DFT results

When Ga2Se2S3 [C2/m] is calculated with r2SCAN0 (remark: doubtful: it includes the strain energy of another functional's geometry), the energy of mixing from Ga2Se5 and Ga2S5 in the C2/m structure is 2.381 meV/atom.